Ti₄RuAu in P4/mmm, #123 was studied in r2SCAN meta-GGA, where its R at 589 nm equals 60.01 %, its index of refraction at 589 nm equals 3.953, its extinction coefficient κ (λ = 589 nm) equals 3.874, its index of refraction at 193 nm equals 1.241 and its extinction coefficient κ (λ = 193 nm) equals 2.476. Hg2Zn3S4Te in R3m was studied in TASK, where its R at 589 nm equals 22.43 %, its index of refraction at 589 nm equals 2.754, its extinction coefficient κ (λ = 589 nm) equals 0.329, its index of refraction at 193 nm equals 2.402 and its extinction coefficient κ (λ = 193 nm) equals 1.190. Within HSE06+BSE, K2NiF4-type Ba₂ZrO₄ (uniaxial strain ∥ [001]: +1%) is found to have a R at 589 nm of 13.59 % and an index of refraction at 589 nm of 2.168. Mo₂FeB₂ in P4/mbm, #127 ((110) in-plane biaxial strain of +1.6%) was studied in GGA-PBEsol, where its R at 589 nm equals 58.75 %, its index of refraction at 589 nm equals 3.687, its extinction coefficient κ (λ = 589 nm) equals 3.712, its index of refraction at 193 nm equals 1.675 and its extinction coefficient κ (λ = 193 nm) equals 2.685. LaBiS in P4/nmm, #129 was studied in GGA-PBEsol (remark: doubtful), where its R at 589 nm equals 35.74 %, its index of refraction at 589 nm equals 2.363 and its extinction coefficient κ (λ = 589 nm) equals 1.844. Within GGA-PBEsol, WRu₂Ni₃Al₄ in P4mm, #99 is found to have a R at 589 nm of 48.22 %, an index of refraction at 589 nm of 3.080, an extinction coefficient κ (λ = 589 nm) of 2.674, an index of refraction at 193 nm of 1.680 and an extinction coefficient κ (λ = 193 nm) of 2.155. L12 Pd₃Sn in Pm-3m, #221 ((111) in-plane biaxial strain of -3%) was studied in r2SCAN meta-GGA, where its R at 589 nm equals 67.77 %, its index of refraction at 589 nm equals 3.359, its extinction coefficient κ (λ = 589 nm) equals 4.763, its index of refraction at 193 nm equals 1.543 and its extinction coefficient κ (λ = 193 nm) equals 1.683. RuCu₃Ga₅ in I-4m2, #119 was studied in r2SCAN meta-GGA, where its R at 589 nm equals 64.40 %, its index of refraction at 589 nm equals 3.392, its extinction coefficient κ (λ = 589 nm) equals 4.339, its index of refraction at 193 nm equals 0.990 and its extinction coefficient κ (λ = 193 nm) equals 2.163. A15 Nb₃Si ((111) in-plane biaxial strain of +2.4%) was studied in vdW-DF2, where its R at 589 nm equals 59.62 %, its index of refraction at 589 nm equals 3.899, its extinction coefficient κ (λ = 589 nm) equals 3.824, its index of refraction at 193 nm equals 1.861 and its extinction coefficient κ (λ = 193 nm) equals 2.881. In₂AlN₂As in P3m1, #156 was studied in BEEF-vdW (remark: doubtful), where its R at 589 nm equals 45.11 %, its index of refraction at 589 nm equals 2.294 and its index of refraction at 193 nm equals 1.319. RuAl3Co2 in P3m1 was studied in r2SCAN meta-GGA, where its R at 589 nm equals 71.64 %, its index of refraction at 589 nm equals 2.797, its extinction coefficient κ (λ = 589 nm) equals 5.004, its index of refraction at 193 nm equals 0.803 and its extinction coefficient κ (λ = 193 nm) equals 2.276. In₆N₂P₃Sb in Pm, #6 was studied in OFR2, where its R at 589 nm equals 30.72 %, its index of refraction at 589 nm equals 3.171, its extinction coefficient κ (λ = 589 nm) equals 0.955, its index of refraction at 193 nm equals 1.405 and its extinction coefficient κ (λ = 193 nm) equals 2.361.